DFT results

crystal; space group; case; theory; remark; result
C7H8BBrO3; P-1; -; r2SCAN+rVV10 shifted to the HSE06 gap; -; "E_onset (direct absorption, α = 1/μm) 4.32 eV; theoretical optical absorption onset relative to Eg 0.08 eV; E_onset (direct absorption, α = 10/μm) 4.41 eV; α_dir(589 nm) 0.00 per μm; η_max of an ideal 0.5 μm thick solar cell (direct transitions only) 0.0 %"
Cmcm ZrSi2(010) on a C2/c Ba2ZnO3(001) substrate; -; -; r2SCAN+rVV10; this method failed a lab check: work of separation; separation work 1.68 J/m²
C15 HfCr2; -; -; DFT (r2SCAN); -; cell volume per atom 15.7 Å3/atom
SiS2-type BeCl2; -; -; r2SCAN+rVV10; -; "B/G ratio 1.65; longitudinal acoustic velocity 3.47 km s⁻¹; shear wave velocity 2.01 km s⁻¹; average speed of sound 2.23 km s⁻¹; Debye temperature θD 238 K; lower limit of lattice thermal conductivity 0.54 W/(m K)"
GaAl2P2As; P3m1; ε = +2% along [11-20], all other strain components zero; ωB97X; -; theoretical band gap 6.53 eV
Cd2OS; Cm; -; HSE06 with spin–orbit coupling; -; intrinsic charge-carrier density (ni, 900 K) 3.2e+16 cm^-3
interface of Cd0.125Zn0.875Te with Al0.8125Ga0.1875P0.25Sb0.75, strained to Al0.125Ga0.875Sb (110); -; -; HSE06 with spin–orbit coupling; -; "valence-band offset (Cd0.125Zn0.875Te minus Al0.8125Ga0.1875P0.25Sb0.75) -0.366 eV; theoretical energy gap of Cd0.125Zn0.875Te 1.84 eV; theoretical energy gap of Al0.8125Ga0.1875P0.25Sb0.75 1.27 eV"
NaCu3TiSe4; P-43m; -; DFT (r2SCAN); -; "average net Bader charge per Na atom 0.85 e; average net Bader charge per Cu atom 0.38 e; average net Bader charge per Ti atom 1.60 e; average net Bader charge per Se atom -0.90 e"